DFT results

Calculations on WZn2MgO6 [R3] with PBEsol yield a cell volume (hexagonal axes, 30 atoms) of 319.1 Å³ and a volume per atom of 10.64 Å³.
Calculations on Pt5LuP [P4/mmm] with PBEsol yield a cell volume (Z = 1) of 110.4 Å³ and a volume per atom of 15.77 Å³.
With LDA, we obtain for InScTe3 [P3m1] a cell volume of 164.1 Å³ and a number of atoms in the cell of 5.
With SevenNet-l3i5 (machine-learned potential), we obtain for SiGe3 [P-4m2] a cell volume of 91.26 Å³ and a number of formula units Z of 1.
Calculations on W3Mo3Nb2Ta4 [I4/mmm] with HSEsol yield a cell volume (Z = 2) of 390.6 Å³.
Calculations on NaAsSe2 [R-3m] with HSE06 yield a cell volume (hexagonal axes, 12 atoms) of 274.3 Å³ and a volume per atom of 22.86 Å³.
With PBE, we obtain for NiOHCl [R3m] a cell volume (hexagonal axes, 12 atoms) of 161.9 Å³.
Calculations on La2Rb3P3 [R-3m] with revPBE yield a cell volume (hexagonal axes) of 1151 Å³, a number of formula units Z of 3 and a volume per atom of 47.96 Å³.
With r2SCAN, we obtain for AlHgCuTe3 [Cm] a cell volume of 358.2 Å³ and a number of atoms in the cell of 12.
With r2SCAN+rVV10, we obtain for CaCN3H3 [P-6] a cell volume of 78.08 Å³, a number of formula units Z of 1 and a volume per atom of 9.760 Å³.
Calculations on RbScO2 [P63/mmc] with PET-MAD-S 1.6 (machine-learned potential) yield a cell volume (8 atoms) of 117.4 Å³ and a volume per atom of 14.67 Å³.
Calculations on Al2Ni2CoMo [I4/mmm] with SevenNet-l3i5 (machine-learned potential) yield a cell volume of 299.2 Å³ and a number of atoms in the cell of 24.
Calculations on Mo3RbSe3 [P63/m] with r2SCAN yield a cell volume (14 atoms) of 345.5 Å³.
Calculations on delafossite TaCuN2 with r2SCAN yield a cell volume (hexagonal axes, Z = 3) of 149.1 Å³.
With r2SCAN, we obtain for AcScZn2Al2 [P-3m1] a cell volume of 131.2 Å³ and a number of atoms in the cell of 6.
Calculations on CuCsF4 [C2/c] with r2SCAN+rVV10 yield a cell volume (Z = 4) of 385.7 Å³ and a volume per atom of 16.07 Å³.
Calculations on MgRbCsI4 [Cmcm] with r2SCAN yield a cell volume (Z = 4) of 1272 Å³.
Calculations on Al2AgO3Br [Cm] with r2SCAN yield a cell volume (14 atoms) of 211.2 Å³.
Calculations on VTa3O10 [Pm] with PBE yield a cell volume of 192.3 Å³ and a number of formula units Z of 1.
With r2SCAN+rVV10, we obtain for Mg5Te4Se [P3m1] a cell volume of 637.2 Å³ and a number of formula units Z of 2.
Calculations on MnLaSbO6 [P-31c] with r2SCAN yield a cell volume (Z = 2) of 237.6 Å³.
With PET-OMat-S (machine-learned potential), we obtain for Ga2InAs2Sb [Imm2] a cell volume of 332.1 Å³ and a number of formula units Z of 2.
With MACE-MPA-0 (machine-learned potential), we obtain for ZnMg5S5Se [R3] a cell volume (hexagonal axes, 36 atoms) of 838.6 Å³ and a volume per atom of 23.29 Å³.
With TPSSh, we obtain for AlBP2 [P-4m2] a cell volume of 63.45 Å³ and a number of atoms in the cell of 4.